{"compound": "KCuCrF6", "space_group": "Pnma", "method": "r2SCAN+U", "main component Vzz of the EFG tensor at K [×10²¹ V/m²]": 1.05, "η of the EFG at K": 0.59, "absolute value of eQV_zz/h at the potassium nucleus [MHz]": 1.53, "highest nuclear quadrupole resonance frequency of potassium [MHz]": 0.806, "main component Vzz of the EFG tensor at Cu [×10²¹ V/m²]": 25.9, "η of the EFG at Cu": 0.33}
{"compound": "La3AgSiS7", "space_group": "P6_3", "system": "antisite S on the Si sublattice (S_{Si})", "method": "r2SCAN with HSE06 band edges", "no. of unpaired e⁻ (charge +2)": 0.00, "no. of unpaired e⁻ (charge +1)": 1, "no. of unpaired e⁻ (charge 0)": 0.00, "no. of unpaired e⁻ (charge -1)": 1, "no. of unpaired e⁻ (charge -2)": 0.00}
{"compound": "Pd2BiTe", "space_group": "P-6m2", "method": "r²SCAN", "bulk modulus B [GPa]": 102}
{"compound": "Fe2PaWO8", "space_group": "I-4m2", "method": "r2SCAN+U", "magnetic moment per atom [μ_B/atom]": 0.00}
{"compound": "Ni3PtSi8", "space_group": "Pm-3m", "method": "OFR2", "computed electronic band gap [eV]": 0.00}
{"compound": "YCoIrGe2", "space_group": "I-4m2", "method": "r2SCAN-L", "ΔEf [eV atom⁻¹]": -0.65}
{"compound": "LiZn2AlO4", "space_group": "I-42m", "system": "Si on the Al site (Si_{Al}), site fraction 1/5", "method": "r²SCAN", "remark": "doubtful", "substitution energy E_sub [eV]": 1.65}
{"compound": "ordered Hf0.2Ti0.8Rh", "space_group": "P4/mmm", "method": "r²SCAN", "plasma frequency ωp [eV]": 4.24, "RMS Fermi velocity [×10⁵ m/s]": 3.11, "product of electrical resistivity ρ and carrier mean free path λ [×10⁻¹⁶ Ω m²]": 9.22, "lowest plasma frequency ωp [eV]": 2.72, "maximum plasma frequency [eV]": 4.83, "electrical resistivity times electron mean free path (ρ·λ) for transport along the best axis [×10⁻¹⁶ Ω m²]": 7.22}
{"compound": "Hf2ZrFe3", "space_group": "P4/mmm", "method": "r²SCAN", "Hf–Fe nearest-neighbor distance [Å]": 2.72, "Zr–Fe nearest-neighbor distance [Å]": 2.74}
{"compound": "CoRh5Ir6", "space_group": "Immm", "method": "r²SCAN", "average Bader volume per Co atom [Å^3]": 9.6, "average Bader volume per Rh atom [Å^3]": 13.0, "average Bader volume per Ir atom [Å^3]": 15.1}
{"compound": "Mg2Pd3Sn2", "space_group": "R3m", "method": "HSE06", "computed electronic band gap [eV]": 0.00}
{"compound": "AgMg2AlS4", "space_group": "I-42m", "method": "PBEsol", "volume [Å3/atom]": 21.6}